Within PET-OMAD-S (machine-learned potential), ordered Zr₀.₅Ti₀.₅O₂ [Pmc2₁] is found to have a unit cell volume (12 atoms) of 221.1 Å³ and a volume per atom of 18.43 Å³.